Computed values

We ran r2SCAN on 9R-barium ruthenate and found that its ratio of bulk modulus to shear modulus is 2.23, its P-wave velocity V_P is 5.16 km s⁻¹, its v_t is 2.74 km s⁻¹, its average sound speed v_avg is 3.06 km s⁻¹, its Θ_D is 379 K and its minimum lattice contribution to the thermal conductivity is 1.0 W/(m·K). We ran r2SCAN on dichromium carbide (space group P3̄m1) (remark: metallic, and in good metals electrons carry most of the heat) and found that its ratio of bulk modulus to shear modulus is 1.11, its P-wave velocity V_P is 7.15 km s⁻¹, its v_t is 4.57 km s⁻¹, its average sound speed v_avg is 5.02 km s⁻¹, its Θ_D is 692 K and its minimum lattice contribution to the thermal conductivity is 1.9 W/(m·K). When Ba₂AgTe₄ (barium silver telluride) (space group P4̄m2) is calculated with r2SCAN+rVV10 (remark: metallic, and in good metals electrons carry most of the heat), the ratio of bulk modulus to shear modulus is 2.19, the P-wave velocity V_P is 3.22 km s⁻¹, the v_t is 1.72 km s⁻¹, the average sound speed v_avg is 1.92 km s⁻¹, the Θ_D is 176 K and the minimum lattice contribution to the thermal conductivity is 0.35 W/(m·K). We ran r2SCAN+rVV10 on Sr₂PdSb₂ (strontium palladium antimonide) (space group C2/m) (remark: metallic, and in good metals electrons carry most of the heat) and found that its ratio of bulk modulus to shear modulus is 1.98, its P-wave velocity V_P is 3.71 km s⁻¹, its v_t is 2.04 km s⁻¹, its average sound speed v_avg is 2.27 km s⁻¹, its Θ_D is 219 K and its minimum lattice contribution to the thermal conductivity is 0.46 W/(m·K). When Rb₂HgSnTe₄ (rubidium mercury tin telluride) (space group I4̄2m) is calculated with r2SCAN+rVV10, the ratio of bulk modulus to shear modulus is 1.71, the P-wave velocity V_P is 2.48 km s⁻¹, the v_t is 1.42 km s⁻¹, the average sound speed v_avg is 1.58 km s⁻¹, the Θ_D is 143 K and the minimum lattice contribution to the thermal conductivity is 0.27 W/(m·K). When Sr₂Ca₂Ni₃C₅ (strontium calcium nickel carbide) (space group C2/m) is calculated with r2SCAN (remark: metallic, and in good metals electrons carry most of the heat), the ratio of bulk modulus to shear modulus is 2.46, the P-wave velocity V_P is 5.49 km s⁻¹, the v_t is 2.82 km s⁻¹, the average sound speed v_avg is 3.15 km s⁻¹, the Θ_D is 369 K and the minimum lattice contribution to the thermal conductivity is 0.95 W/(m·K). We ran r2SCAN on BaIr₄B₄ (barium iridium boride) (space group P4₂/n) (remark: metallic, and in good metals electrons carry most of the heat) and found that its ratio of bulk modulus to shear modulus is 2.45, its P-wave velocity V_P is 5.09 km s⁻¹, its v_t is 2.62 km s⁻¹, its average sound speed v_avg is 2.93 km s⁻¹, its Θ_D is 367 K and its minimum lattice contribution to the thermal conductivity is 1.0 W/(m·K). We ran r2SCAN on TiCr2Mn3 (space group P4/mmm) (remark: metallic, and in good metals electrons carry most of the heat) and found that its ratio of bulk modulus to shear modulus is 1.23, its P-wave velocity V_P is 5.20 km s⁻¹, its v_t is 3.25 km s⁻¹, its average sound speed v_avg is 3.58 km s⁻¹, its Θ_D is 440 K and its minimum lattice contribution to the thermal conductivity is 1.1 W/(m·K).